Computed values

When Ir$_9$Y$_2$B$_6$ (#191) is calculated with DFT-r2SCAN, the principal EFG component V$_{zz}$ at the Y site is 7.62 ×10²¹ V/m² and the (V$_{xx}$ − V$_{yy}$)/V$_{zz}$ at the Y site is 0.00. When CaNb2O(P4O13)(P2O7) (C2/m) is calculated with DFT-r2SCAN, the principal EFG component V$_{zz}$ at the Ca site is 2.43 ×10²¹ V/m², the (V$_{xx}$ − V$_{yy}$)/V$_{zz}$ at the Ca site is 0.34, the size of the Ca NMR quadrupolar coupling C$_Q$ is 2.40 MHz and the highest-frequency Ca NQR line is 0.508 MHz.